First-principles data

vdW-DF3-opt2 run on AuAsS (space group Pca2_1) finished: volume of the unit cell = 262.9 Å³, number of formula units Z = 4
PET-OMAD-S (machine-learned potential) run on La2TiN2S2 (space group I4/mmm) finished: volume of the unit cell (14 atoms) = 240.4 Å³, volume per atom = 17.17 Å³
r2SCAN run on Hf2NbVN4 (space group Cm) finished: volume of the unit cell (Z = 2) = 174.3 Å³
SevenNet-0 (machine-learned potential) run on CuMgZnGaS4 (space group I-4) finished: volume of the unit cell (Z = 2) = 325.6 Å³
MACE-MPA-0 (machine-learned potential) run on CdHgSe2 (cadmium mercury selenide) (space group P4/mmm) finished: volume of the unit cell = 96.97 Å³, number of formula units Z = 1
r2SCAN run on Y-Co-Al compound Y2Co3Al (space group R-3m) finished: volume of the unit cell (hexagonal axes) = 283.2 Å³, number of formula units Z = 3
PET-OMat-S (machine-learned potential) run on Nb3VO8 (niobium vanadium oxide) (space group Cmmm) finished: volume of the unit cell (24 atoms) = 289.8 Å³, volume per atom = 12.08 Å³
PBEsol run on Nb-Pd compound NbPd (space group P4/nmm) finished: volume of the unit cell = 64.69 Å³, number of atoms in the cell = 4